Computed values

crystal & symmetry & functional & cell volume (8 atoms) [Å³] \\
\hline
tetragonal FePd & I4_1/amd & r2SCAN & 110.1 \\